DFT results

Formula	Symmetry	Functional	Formation energy [eV/atom]
YScO2Te	#65	HSE06 hybrid DFT	-3.0
Fe3Te	Pmmn	r2SCAN meta-GGA	0.0